Simulation summary

Within BEEF-vdW, tetragonal In2GaAlSb4 (P-4m2) is found to have an isotropic shear modulus μ (Hill approximation) of 21.57 GPa, a polycrystalline Young's modulus (Hill) of 54.62 GPa, a stiffness matrix element C11 of 70.84 GPa, a stiffness matrix element C12 of 17.21 GPa, a stiffness matrix element C13 of 28.83 GPa and a stiffness matrix element C33 of 58.68 GPa. tetragonal Cd2PtAg (P4/mmm) was studied in PET-MAD-S 1.6 (machine-learned potential), where its bulk modulus B_0 equals 92 GPa. Within PBEsol+D3(BJ), monoclinic KLiZnO2 (C2/m) (under uniaxial strain of +3.6% in the [001] direction) is found to have a calculated minimum direct band gap of 2.249 eV. NH4GaF4 (I4/mcm) was studied in r²SCAN+rVV10, where its average Bader volume of N equals 13.9 Å^3, its average Bader volume of H equals 2.6 Å^3, its average Bader volume of Ga equals 6.4 Å^3 and its average Bader volume of F equals 13.8 Å^3.